Computed values

HSE06+BSE run on CsHS [P21/m, No. 11], on the lattice of CsHSe finished: binding energy Eb of the lowest-energy direct exciton = 1.255 eV, first bright exciton energy EX = 2.740 eV, BSE refractive index at 589 nm = 1.895
r2SCAN+rVV10 run on La4SbTe3 [Cmmm, No. 65] (remark: metallic, and in good metals electrons carry most of the heat) finished: bulk-to-shear modulus ratio = 2.04, longitudinal wave speed cL = 3.90 km/s, shear wave velocity = 2.12 km/s, mean sound speed = 2.37 km/s, Debye temp. = 218 K, minimum lattice thermal conductivity κ_min = 0.43 W m⁻¹ K⁻¹
r2SCAN+rVV10 run on cotunnite-type BaH2 (011)/cubic CdTe (110) finished: work of separation = 0.749 J/m², shortest nearest-neighbor distance across the interface = 1.84 Å, interface dipole potential step ΔV = -1.47 eV
r2SCAN+U+rVV10 run on monoclinic MnSO3·3H2O finished: bulk-to-shear modulus ratio = 2.40, longitudinal wave speed cL = 5.54 km/s, shear wave velocity = 2.87 km/s, mean sound speed = 3.21 km/s, Debye temp. = 460 K, minimum lattice thermal conductivity κ_min = 1.5 W m⁻¹ K⁻¹
r2SCAN run on Mn2GeS4 [Fd-3m, No. 227] finished: magnetization M = 0.00 μ_B/atom
r2SCAN with HSE06 band edges run on GeTa2O6 [Cc, No. 9], tantalum vacancy, site 4a at 0.16 0.25 0.37 finished: (+/0) defect level above the top of the valence band = 1.26 eV, (+/0) defect level below the bottom of the conduction band = 2.04 eV, (3-/5-) defect level above the top of the valence band = 2.23 eV, (3-/5-) defect level below the bottom of the conduction band = 1.06 eV
r2SCAN run on CuAu2Zn6 [C2/m] finished: Vzz(Cu) = 2.38 ×10²¹ V/m², electric field gradient asymmetry η at the copper nucleus = 0.29, magnitude of e²qQ/h at the Cu site = 12.6 MHz, highest zero-field quadrupole resonance frequency of the Cu nuclei = 6.41 MHz
r2SCAN run on Ti3Ni2Si4 [C2/m, No. 12] finished: ρλ along the worst axis = 31.7 ×10⁻¹⁶ Ω m²
r2SCAN run on HoWC2 [Pnma, No. 62] finished: real dielectric function ε1(633 nm) = 6.4, ε2 at 633 nm = 19
HSE06 run on TaNb2Se6 [C2/m, No. 12] finished: size of the largest magnetic moment inside any niobium atomic sphere = 0.26 Bohr magnetons
r2SCAN+SOC run on V2GaC MAX phase, +2.4% uniaxial strain along [11-20] finished: volume per atom = 11.9 Å³/atom
r2SCAN run on CaLa2RuC4 [C2/m, No. 12] finished: real dielectric function ε1(633 nm) = -0.50, ε2 at 633 nm = 13